{"formula": "carborundum", "sg": "P6̄m2", "xc": "GFN1-xTB (tight binding)", "cell volume (Z = 1) [Å³]": 19.55}
{"formula": "PtAg₃Sn₄", "sg": "P2/m", "xc": "vdW-DF2", "cell volume (Z = 1) [Å³]": 215.9}
{"formula": "AgBiCl₄", "sg": "C2/m", "xc": "PBE+D3(BJ)", "cell volume [Å³]": 331.0, "number of formula units Z": 2}
{"formula": "ErZnSn₂", "sg": "P4/nmm", "xc": "DFT (r2SCAN)", "cell volume (8 atoms) [Å³]": 181.4, "volume per atom [Å³]": 22.68}
{"formula": "Ba₃GeS₅", "sg": "Pnma", "xc": "vdW-DF3-opt2", "cell volume [Å³]": 976.0, "number of atoms in the cell": 36, "volume per atom [Å³]": 27.11}
{"formula": "Zr₂TiS₃Se₃", "sg": "R3", "xc": "DFT (LDA)", "cell volume (hexagonal axes) [Å³]": 570.6, "number of atoms in the cell": 27, "volume per atom [Å³]": 21.13}
{"formula": "lanthanum tritelluride", "sg": "Cmcm", "xc": "revTPSS", "cell volume (Z = 4) [Å³]": 512.8}
{"formula": "CaAgF4", "sg": "I4/mcm", "xc": "DFT (r2SCAN)", "cell volume (Z = 4) [Å³]": 328.1, "volume per atom [Å³]": 13.67}
{"formula": "LaRh₂P₂", "sg": "I4/mmm", "xc": "DFT (PBE)", "cell volume (Z = 2) [Å³]": 177.9, "volume per atom [Å³]": 17.79}
{"formula": "Ca₂BiTaO₆", "sg": "P2₁/c", "xc": "DFT (PBEsol)", "cell volume [Å³]": 273.8, "number of formula units Z": 2}
{"formula": "Th₂Ag", "sg": "I4/mcm", "xc": "DFT (r2SCAN)", "cell volume (Z = 4) [Å³]": 336.5}
{"formula": "Sr₃CdIn₂", "sg": "P4/mmm", "xc": "DFT (r2SCAN)", "cell volume (6 atoms) [Å³]": 200.2, "volume per atom [Å³]": 33.36}